Calculated properties

Calculations on KTlInBr3 [Imm2] with HSE06 (remark: doubtful: it includes the strain energy of another functional's geometry) yield an energy of mixing from KTl2Br3 and KIn2Br3 in the Immm structure of 0.024 meV/atom.